First-principles data

Task: estimate the r²SCAN result for ZnIn3AsS4 (P1).
Answer: unit-cell volume (9 atoms) 231.2 Å³

Q: What does r²SCAN give for CaSmNi2Ga2 (P4mm)?
A: The unit-cell volume is 117.6 Å³ and the number of atoms in the cell is 6.

Q: What does PBE give for TaSe2 (Pnma)?
A: The unit-cell volume (Z = 4) is 235.7 Å³.

Task: estimate the r²SCAN+rVV10 result for NaLiS (P4/nmm).
Answer: unit-cell volume (6 atoms) 103.2 Å³

Task: estimate the PBE+D3(BJ) result for Ga4TeSSe2 (P3m1).
Answer: unit-cell volume 199.8 Å³ and number of formula units Z 1

Task: estimate the r²SCAN result for Ba2Ta2Nb3O9 (P4/mmm).
Answer: unit-cell volume (16 atoms) 212.5 Å³

Q: What does HSE06 give for Cu3Co (Pmmm)?
A: The unit-cell volume is 48.33 Å³ and the number of formula units Z is 1.

Task: estimate the LDA result for Mg3HgS4 (P-43m).
Answer: unit-cell volume 179.8 Å³ and number of formula units Z 1

Task: estimate the PBEsol result for YTiNO2 (I2_12_12_1).
Answer: unit-cell volume 226.4 Å³ and number of atoms in the cell 20

Q: What does r²SCAN+U give for La2Ni2O7 (Fd-3m)?
A: The unit-cell volume (Z = 8) is 1078 Å³.

Q: What does PBEsol give for PdAl4Si (I4_1/amd)?
A: The unit-cell volume is 415.5 Å³ and the number of atoms in the cell is 24.

Task: estimate the optB88-vdW result for TaCdI4 (C2/m) (remark: doubtful: the cells may be in different spin or electronic states, so their differences needn't come from the stated change).
Answer: unit-cell volume (12 atoms) 419.9 Å³

Task: estimate the r²SCAN+SOC result for ordered Mg0.5Zn0.5TiPt2 (R-3m).
Answer: unit-cell volume (hexagonal axes, 24 atoms) 365.9 Å³

Task: estimate the PET-OMAD-S (machine-learned potential) result for ScPd6Sb (P4/mmm).
Answer: unit-cell volume 124.3 Å³ and number of atoms in the cell 8

Q: What does SevenNet-0 (machine-learned potential) give for LuCuSi (P6_3/mmc)?
A: The unit-cell volume (6 atoms) is 105.4 Å³.

Q: What does PET-OMat-S (machine-learned potential) give for HfNbC2 (C2/c)?
A: The unit-cell volume is 381.5 Å³ and the number of formula units Z is 8.

Q: What does HSE06 give for LiBe4In4Al5Si6N20 (Pc)?
A: The unit-cell volume (80 atoms) is 816.0 Å³.

Task: estimate the PBEsol result for YZrAl4 (F-43m).
Answer: unit-cell volume 444.6 Å³, number of atoms in the cell 24 and volume per atom 18.52 Å³

Q: What does r²SCAN+rVV10 give for InAs2Te4 (R-3m)?
A: The unit-cell volume (hexagonal axes) is 597.2 Å³ and the number of formula units Z is 3.

Q: What does PBEsol give for TaPtCuZn (F-43m)?
A: The unit-cell volume (16 atoms) is 231.5 Å³.

Task: estimate the PBEsol result for Sr3Ag2H9 (P-3m1).
Answer: unit-cell volume (14 atoms) 168.7 Å³

Task: estimate the r²SCAN+D3(BJ) result for AuF2 (Cmce).
Answer: unit-cell volume (Z = 4) 182.4 Å³

Q: What does PET-OMat-S (machine-learned potential) give for CuGa3Sb2Se2 (P-4m2)?
A: The unit-cell volume (Z = 1) is 210.0 Å³.

Task: estimate the PBE result for NaMgAs (P4/nmm).
Answer: unit-cell volume (Z = 2) 140.1 Å³